r²SCAN gives Sr2Au3Al4Ge (space group P-4m2) an energy above hull of 37 meV/atom, a cohesive energy of 3.84 eV/atom, a states at Fermi level of 0.40 per eV per atom, an unenhanced Sommerfeld coefficient of 9.5 mJ/(mol K²), a density of 7.42 g/cm³ and a formation energy with spin-orbit coupling of -0.654 eV/atom. r²SCAN gives C16 FeZr2 an isochoric heat capacity (50 K) of 26.1 J/(mol K), an isochoric heat capacity (100 K) of 54.0 J/(mol K), an isochoric heat capacity (200 K) of 68.7 J/(mol K), an isochoric heat capacity (298 K) of 72.0 J/(mol K), an isochoric heat capacity (600 K) of 74.1 J/(mol K) and an isochoric heat capacity (1000 K) of 74.7 J/(mol K). r²SCAN predicts that Ni3BaP3 (space group No. 223) has an energy above hull of 82 meV/atom, a cohesive energy of 4.46 eV/atom, a states at Fermi level of 0.68 per eV per atom, an unenhanced Sommerfeld coefficient of 11.13 mJ/(mol K²) and a density of 5.56 g/cm³. r²SCAN gives ordered Ta0.5Nb0.5Ir3 (space group No. 123) an energy above hull of 6 meV/atom, a cohesive energy of 7.85 eV/atom, a states at Fermi level of 0.28 per eV per atom, an unenhanced Sommerfeld coefficient of 2.64 mJ/(mol K²), a density of 19.99 g/cm³ and a formation energy with spin-orbit coupling of -0.709 eV/atom. PBEsol+DMFT predicts that CrMo2WC4 (space group No. 44) has an electronic heat capacity coefficient γ of 4.704 mJ/(mol K²). r²SCAN predicts that RuMg2O4 (space group No. 91) has an isochoric heat capacity (50 K) of 8.4 J/(mol K), an isochoric heat capacity (100 K) of 36.4 J/(mol K), an isochoric heat capacity (200 K) of 95.2 J/(mol K), an isochoric heat capacity (298 K) of 128.1 J/(mol K), an isochoric heat capacity (600 K) of 160.3 J/(mol K) and an isochoric heat capacity (1000 K) of 169.4 J/(mol K). r²SCAN+rVV10 gives Cu2HgSnSe4 (space group Pmn21) an energy above hull of 12 meV/atom, a cohesive energy of 3.22 eV/atom, a states at Fermi level of 0.006 per eV per atom, an unenhanced Sommerfeld coefficient of 0.120 mJ/(mol K²), a density of 6.51 g/cm³ and a formation energy with spin-orbit coupling of -0.314 eV/atom. Experiment gives Cu2HgSnSe4 (tetragonal, I-42m) a density of 6.45 g/cm³. r²SCAN gives Ru3Nb2Zr (space group No. 123) an energy above hull of 72 meV/atom, a cohesive energy of 6.61 eV/atom, a states at Fermi level of 0.91 per eV per atom, an unenhanced Sommerfeld coefficient of 12.84 mJ/(mol K²) and a density of 9.84 g/cm³. r²SCAN predicts that YRuZn2 (space group P21/m) has an energy above hull of 63 meV/atom, a cohesive energy of 3.65 eV/atom, a states at Fermi level of 0.55 per eV per atom, an unenhanced Sommerfeld coefficient of 5.20 mJ/(mol K²) and a density of 7.56 g/cm³. r²SCAN+rVV10 gives La4SeBr5 (space group No. 12) an energy above hull of 27 meV/atom, a cohesive energy of 4.70 eV/atom, a states at Fermi level of 0.26 per eV per atom, an unenhanced Sommerfeld coefficient of 6.0 mJ/(mol K²) and a density of 5.30 g/cm³. r²SCAN+U gives perovskite NiDyO3 (space group No. 62) an energy above hull of 0.0 meV/atom, a states at Fermi level of 0.12 per eV per atom, an unenhanced Sommerfeld coefficient of 1.45 mJ/(mol K²), a density of 8.46 g/cm³ and a net moment without 4f moments of 1 μB per formula unit. r²SCAN+rVV10 predicts that a-As15S85 (remark: a learned potential made the glass) has a vibrational entropy at 300 K of 4.01 k_B per atom and a zero-point energy of 41.2 meV/atom.